Formula, Symmetry, Functional, Splitting between the spin-up and spin-down conduction band minima [eV], Energy separation to the next conduction band at the CBM [eV], Smallest energy separation to the next band among states near the valence band maximum [eV], mh* along the lightest direction [mₑ], Absolute VBM offset between spin channels [eV], Splitting between the top two valence bands at the VBM [eV]
BaGa4O7, C2/c, "a calculation of effective masses (r²SCAN on HSE06's structure, without spin-orbit coupling)", 0.00, 2.59, 0.58, 0.84, 0.00, 0.69